{"compound": "AuLaO₂", "space_group": "P6₃/mmc", "method": "r2SCAN meta-GGA", "volume of the unit cell [Å³]": 155.1, "number of atoms in the cell": 8}
{"compound": "Bi₂STeI₂", "space_group": "P3m1", "method": "optPBE-vdW", "volume of the unit cell [Å³]": 224.5, "number of formula units Z": 1}
{"compound": "CdO", "space_group": "P6₃mc", "method": "r2SCAN+SOC", "volume of the unit cell [Å³]": 326.0, "number of formula units Z": 10}
{"compound": "Be₂SeS", "space_group": "Imma", "method": "DFT-LDA", "volume of the unit cell [Å³]": 261.7, "number of atoms in the cell": 16, "volume per atom [Å³]": 16.36}
{"compound": "Bi₃SrBa₄O₁₂", "space_group": "Im3̄m", "method": "r2SCAN meta-GGA", "volume of the unit cell [Å³]": 665.2, "number of atoms in the cell": 40}
{"compound": "Au₂Zr", "space_group": "I4/mmm", "method": "DFT (PBE)", "volume of the unit cell [Å³]": 114.7, "number of formula units Z": 2}
{"compound": "Sb₂SeSTe", "space_group": "P2/m", "method": "PET-OMat-S+D3(BJ) (machine-learned potential)", "volume of the unit cell [Å³]": 274.1, "number of atoms in the cell": 10}
{"compound": "AuB₄", "space_group": "R3̄m", "method": "HSE06 hybrid DFT", "volume of the unit cell (hexagonal axes, Z = 3) [Å³]": 130.2, "volume per atom [Å³]": 8.680}
{"compound": "NbNiCo4", "space_group": "F-43m", "method": "r2SCAN meta-GGA", "volume of the unit cell [Å³]": 287.8, "number of atoms in the cell": 24}
{"compound": "Ni₂Cu₃La", "space_group": "Cmmm", "method": "PET-OMat-S (machine-learned potential)", "volume of the unit cell (Z = 2) [Å³]": 180.5}
{"compound": "MnZn3Se4", "space_group": "P-43m", "method": "DFT-LDA", "volume of the unit cell [Å³]": 171.9, "number of formula units Z": 1}
{"compound": "GaNb₆Ge", "space_group": "Pm3̄", "method": "DFT (PBE)", "volume of the unit cell [Å³]": 138.2, "number of formula units Z": 1}
{"compound": "Ga₅NiSc", "space_group": "P4/mmm", "method": "SevenNet-0 (machine-learned potential)", "volume of the unit cell [Å³]": 116.2, "number of formula units Z": 1}
{"compound": "tetragonal perovskite ZrSrO₃", "method": "rigid-ion Morse (force field)", "volume of the unit cell (Z = 4) [Å³]": 282.4}
{"compound": "NbW", "space_group": "R3", "method": "PET-MAD-S 1.6 (machine-learned potential)", "volume of the unit cell (hexagonal axes, 24 atoms) [Å³]": 412.6}
{"compound": "CdCsP₃O₆", "space_group": "R3", "method": "DFT (PBEsol)", "volume of the unit cell (hexagonal axes) [Å³]": 570.7, "number of formula units Z": 3}
{"compound": "HgCdOSe", "space_group": "Pca2₁", "method": "r2SCAN meta-GGA", "volume of the unit cell [Å³]": 343.5, "number of atoms in the cell": 16}
{"compound": "Re3N", "space_group": "P-6m2", "method": "PET-MAD-S 1.6 (machine-learned potential)", "volume of the unit cell [Å³]": 48.80, "number of formula units Z": 1}
{"compound": "Ni₂NbTi", "space_group": "P4/mmm", "method": "r2SCAN meta-GGA", "volume of the unit cell (4 atoms) [Å³]": 54.96, "volume per atom [Å³]": 13.74}
{"compound": "K₂ClI", "space_group": "P4/mmm", "method": "PET-OMAD-S (machine-learned potential)", "volume of the unit cell [Å³]": 149.8, "number of atoms in the cell": 4, "volume per atom [Å³]": 37.44}
{"compound": "CoSBr", "space_group": "C2/m", "method": "DFT-LDA", "volume of the unit cell [Å³]": 213.3, "number of formula units Z": 4}
{"compound": "Zn₃Pb₂S₂Se₃", "space_group": "R3m", "method": "r2SCAN meta-GGA", "volume of the unit cell (hexagonal axes, 30 atoms) [Å³]": 806.5}
{"compound": "Lu₂NS", "space_group": "P6₃/mmc", "method": "DFT (PBEsol)", "volume of the unit cell (Z = 2) [Å³]": 126.5, "volume per atom [Å³]": 15.81}
{"compound": "WLuLaB₆", "space_group": "Pbam", "method": "r2SCAN meta-GGA", "volume of the unit cell (36 atoms) [Å³]": 407.5}
{"compound": "KB₆", "space_group": "Pm3̄m", "method": "BLYP", "volume of the unit cell (7 atoms) [Å³]": 76.44, "volume per atom [Å³]": 10.92}
{"compound": "CsNO₃", "space_group": "R3m", "method": "MACE-MPA-0 (machine-learned potential)", "volume of the unit cell (hexagonal axes) [Å³]": 339.5, "number of formula units Z": 3}
{"compound": "ZrHf₂N", "space_group": "Cmmm", "method": "r2SCAN meta-GGA", "volume of the unit cell [Å³]": 141.2, "number of atoms in the cell": 8}
{"compound": "PbPdBr6", "space_group": "C2/c", "method": "r2SCAN meta-GGA", "volume of the unit cell [Å³]": 977.6, "number of formula units Z": 4}
{"compound": "SnHf₅Ge₂", "space_group": "I4/mcm", "method": "r2SCAN meta-GGA", "volume of the unit cell [Å³]": 636.2, "number of formula units Z": 4}
{"compound": "UPaNa₂Se₄", "space_group": "P2/m", "method": "r2SCAN+rVV10", "volume of the unit cell (8 atoms) [Å³]": 205.4}
{"compound": "Cd₂SeTe", "space_group": "Pmc2₁", "method": "Stillinger-Weber (force field)", "volume of the unit cell (8 atoms) [Å³]": 245.7, "volume per atom [Å³]": 30.71}
{"compound": "AgCs₃Te", "space_group": "P6₃/m", "method": "SOGGA", "volume of the unit cell [Å³]": 458.3, "number of atoms in the cell": 10}